Computed values

CaNb$_{2}$O$_{3}$(PO$_{4}$)$_{2}$ (space group C2/c), (100) surface, outermost layer a half-occupied layer of CaO, subsurface O by r2SCAN => outward relaxation of surface Ca atoms relative to the slab center -0.51 angstrom, outward relaxation of surface O atoms relative to the slab center -0.15 angstrom